crystal; symmetry; method; unit cell volume [Å³]; number of formula units Z
Pt4 Y5; No. 12; MACE-MPA-0 (machine-learned potential); 441.4; 2